At the r²SCAN+rVV10 level, Na6CdTe4 (P6_3mc, hexagonal) shows a theoretical density of 3.73 g/cm³, an energy relative to competing phases of 8 meV atom⁻¹ and a cohesive energy (E_coh) of 2.65 eV/atom.
At the r²SCAN+U level, CoSbOF3 (C2/m) shows a theoretical density of 4.64 g/cm³ and an energy relative to competing phases of 46 meV atom⁻¹.
According to r²SCAN+rVV10, antiperovskite La3AlN has a theoretical density of 5.79 g/cm³, an energy relative to competing phases of -73 meV atom⁻¹, a cohesive energy (E_coh) of 5.15 eV/atom and a density of states at the Fermi energy of 0.46 per eV per atom.
According to r²SCAN+rVV10, Li9Pd2O4F5 (Immm) has a theoretical density of 3.98 g/cm³, an energy relative to competing phases of 18 meV atom⁻¹ and a cohesive energy (E_coh) of 4.30 eV/atom.
According to r²SCAN+rVV10, Sb2(NH3)O3 (P31m, trigonal) has a theoretical density of 4.26 g/cm³, an energy relative to competing phases of 63 meV atom⁻¹ and a cohesive energy (E_coh) of 3.79 eV/atom.
According to GGA-PBEsol, Pt2Be (I4/mmm, tetragonal) has a theoretical density of 17.70 g/cm³ and a density of states at the Fermi energy of 0.36 per eV per atom.
At the r²SCAN level, SmMgTl (P-62m) shows a theoretical density of 7.98 g/cm³, an energy relative to competing phases of -131 meV atom⁻¹ and a density of states at the Fermi energy of 0.10 per eV per atom.
At the r²SCAN+U level, Zn2FeTaO6 (R3, rhombohedral) shows a theoretical density of 7.21 g/cm³ and an energy relative to competing phases of 36 meV atom⁻¹.
According to r²SCAN, KCu2Te2 (I4/mmm, tetragonal) has a theoretical density of 5.42 g/cm³, a cohesive energy (E_coh) of 3.14 eV/atom and a density of states at the Fermi energy of 0.34 per eV per atom.
According to GGA-PBE, marcasite-type iron diphosphide (Pnnm, orthorhombic) has a theoretical density of 5.13 g/cm³ and a cohesive energy (E_coh) of 4.53 eV/atom. Experiment gives it a density of 5.12 g/cm³ (X-ray).
According to r²SCAN+rVV10, Rb3GdCl6 (R-3c, rhombohedral) has a theoretical density of 3.06 g/cm³, an energy relative to competing phases of 21 meV atom⁻¹ and a cohesive energy (E_coh) of 3.95 eV/atom.
According to r²SCAN+rVV10, potassium hexatitanate (Cm, monoclinic) has a theoretical density of 3.36 g/cm³ and a cohesive energy (E_coh) of 6.46 eV/atom. In the lab, K2Ti6O13 (C2/m) shows a density of 3.3 g/cm³ (single crystal, whisker).
At the r²SCAN level, K2NiF4-type potassium tetrafluoromanganate(II) shows a theoretical density of 3.03 g/cm³, an energy relative to competing phases of 0 meV atom⁻¹ and a cohesive energy (E_coh) of 4.19 eV/atom. In the lab, it shows a density of 3 g/cm³ (K2NiF4 type, pycnometry).
According to r²SCAN+rVV10, BaBe2N2 (P4/mbm) has a theoretical density of 4.56 g/cm³, an energy relative to competing phases of 10 meV atom⁻¹ and a cohesive energy (E_coh) of 5.10 eV/atom.
At the r²SCAN level, Pt2O3F2 (I4_1, tetragonal) (nonmagnetic calculation) shows a theoretical density of 7.64 g/cm³ and a cohesive energy (E_coh) of 3.94 eV/atom.
At the r²SCAN+U level, Li3Cr2O5 (C2/m, monoclinic) shows a theoretical density of 4.03 g/cm³ and an energy relative to competing phases of 30 meV atom⁻¹.